Simulation summary

crystal	symmetry	system	method	remark	result
tetragonal BaSr₂InO	P4/mmm	-	r²SCAN+rVV10	-	computed band gap 0.00 eV
rock-salt strontia	Fm3̄m	point defect Fe_{Sr}	r²SCAN with HSE06 band edges	-	transition level below conduction band (+3/+2) 4.71 eV; transition level above valence band (+2/+1) 1.10 eV; transition level below conduction band (+2/+1) 3.70 eV; transition level above valence band (+1/0) 2.35 eV; transition level below conduction band (+1/0) 2.45 eV
CaPdGa3	Cmcm	-	r2SCAN	-	colour CIELAB (L*) 82; colour CIELAB (a*) -2; colour CIELAB (b*) 7; colour CIELAB (C*) 7
cubic SrPd₃O₄	Pm3̄n	(211) facet	r2SCAN	-	surface energy 1.36 J/m²
tetragonal Fe₃Co	P4/nmm	-	r2SCAN	-	elastic constant (C11) 280 GPa; elastic constant (C12) 161 GPa; elastic constant (C13) 146 GPa; elastic constant (C33) 267 GPa; elastic constant (C44) 132 GPa; elastic constant (C66) 132 GPa
trigonal Be₃Hg₂ZnS₆	P3m1	-	r2SCAN	-	lowest optical phonon at the zone centre (negative if imaginary) 11.26 cm⁻¹
monoclinic CrMnSi₂	P2₁	-	r2SCAN	-	mean Bader charge (Cr) 0.47 e; mean Bader charge (Mn) 0.12 e; mean Bader charge (Si) -0.29 e
triclinic BaFe(SO₄)₂	P1̄	-	r²SCAN+U shifted to the HSE06 gap	-	onset of direct absorption at 1 per μm 4.84 eV; computed onset above band gap 0.63 eV; onset of direct absorption at 10 per μm 6.58 eV; direct absorption at 589 nm 0.00 per μm; efficiency of an ideal solar cell 0.5 μm thick by direct absorption 0.0 %
monoclinic ZnNiAlO₄	C2/c	-	r²SCAN+U	-	energy above hull 0.0 meV/atom; density 5.30 g/cm³
orthorhombic MnFe₂Ge₂	Pmma	(012) facet	r2SCAN	-	surface energy 1.56 J/m²
tetragonal MgAu₇	I4/mmm	-	r2SCAN	-	plasma frequency 7.15 eV; rms Fermi velocity 11.3 ×10⁵ m/s; resistivity times mean free path 11.5 ×10⁻¹⁶ Ω m²; lowest plasma frequency 6.69 eV; highest plasma frequency 7.36 eV; resistivity times mean free path along best axis 11.0 ×10⁻¹⁶ Ω m²
tetragonal V₇W	I4/mmm	-	r2SCAN	-	density of states within about 0.2 eV of the Fermi level 1.506 states/eV per atom
cubic HfCo₄Zn	F4̄3m	-	r2SCAN	-	field gradient Vzz (Hf) 0.00 ×10²¹ V/m²; field gradient Vzz (Co) -4.06 ×10²¹ V/m²; field gradient's asymmetry (Co) 0.00; quadrupole coupling size (Co) 41.2 MHz; highest NQR line (Co) 8.83 MHz; field gradient Vzz (Zn) 0.00 ×10²¹ V/m²
FrAsCl6	C2/c	-	r²SCAN+rVV10	-	energy above hull 0.0 meV/atom; density 3.74 g/cm³; formation energy with spin-orbit coupling -1.141 eV/atom
tetragonal Ag₃Au₁₂Sn	P4/mmm	-	r2SCAN	-	unscreened plasma energy of free electrons 6.71 eV; least unscreened plasma energy over polarisations 6.44 eV; plasmonic quality −ε1/ε2 at 633 nm 2.3; sunlight absorbed by an opaque piece 21 %; daylight through a 10 nm film 44 %; width of hyperbolic range 0.00 eV
rhombohedral BaAu₃	R3̄m	-	PBEsol	-	lowest optical phonon at the zone centre (negative if imaginary) 41.17 cm⁻¹; resistivity from phonons at 300 K (in the basal plane) 15.10 μΩ cm; resistivity from phonons at 300 K (along c) 143.2 μΩ cm; electron-phonon coupling constant λ 0.366; electrons' mean free path at 300 K 9.694 nm
cubic Fr₂KBiF₆	Fm3̄m	-	HSE06	-	computed band gap 6.23 eV
MgSnAsP	Cc	temperature: 300	derived from AMSET without the carriers' screening of phonons (r²SCAN's bands fitted to HSE06's, with spin-orbit coupling), and from the phonons' Boltzmann equation (r²SCAN+rVV10)	-	peak figure of merit with electrons at 600 K for the lattice scaled from 300 K 0.077
cubic Bi₃Al₅O₁₂	Ia3̄d	-	r2SCAN	-	bulk over shear modulus 1.98; longitudinal sound speed 6.51 km/s; transverse sound speed 3.57 km/s; mean sound speed 3.98 km/s; Debye temperature 525 K; minimum lattice thermal conductivity 1.5 W/(m K)
tetragonal Mo₃Si₄	I4/mmm	(110) facet, top layer Mo₃Si₄, then Mo₃Si₄	r2SCAN	-	outer atoms move out from slab middle (Mo) -0.11 Å; outer atoms move out from slab middle (Si) 0.04 Å
MgAg9In2	P4/mmm	-	r2SCAN	-	permittivity at 633 nm (ε1) -19; permittivity at 633 nm (ε2) 6.1
hexagonal Bi₂Ge₃O₉	P6₃/m	(112̄0) in-plane biaxial strain of -2.4%	HSE06+D3(BJ)	-	computed band gap 4.45 eV
rhombohedral SrSn₂As₂	R3̄m	-	r²SCAN + SOC	The undoped crystal's own electrons and holes change the coefficient by 10 μV/K or more up to 10¹⁹ per cm³ at 300 K, up to 10²⁰ at 600 K and up to 10²⁰ at 900 K, and the second set's often at heavier doping and lower temperature too. Those values, of which some even have their sign reversed, hang on the gap, and on giving electrons and holes the same relaxation time. r2SCAN usually makes a gap too narrow. HSE06 gives these bands a gap of 0.03 eV	undoped conductivity over relaxation time (300 K) 0.77 ×10¹⁸ per Ω m s; undoped conductivity over relaxation time (600 K) 3.9 ×10¹⁸ per Ω m s; undoped conductivity over relaxation time (900 K) 8.8 ×10¹⁸ per Ω m s
orthorhombic AgZn₃Ga	Cmcm	-	r2SCAN	-	mean Bader basin volume (Ag) 18.7 Å³; mean Bader basin volume (Zn) 14.3 Å³; mean Bader basin volume (Ga) 16.7 Å³